DFT results

InRhMg (space group P-62m, No. 189) by r2SCAN -> volume of the conventional unit cell (9 atoms) 159.8 Å³, volume per atom 17.75 Å³
PtHfSe2Te2 (space group P2/m, No. 10) by PBE+D3(BJ) -> volume of the conventional unit cell (Z = 1) 150.0 Å³
MgCd4Se5 (space group I-4m2) by PET-OMAD-S (machine-learned potential) -> volume of the conventional unit cell (20 atoms) 554.8 Å³
BiZnMgSbN4 (space group Pc, No. 7) by r2SCAN -> volume of the conventional unit cell 237.3 Å³, number of atoms in the cell 16, volume per atom 14.83 Å³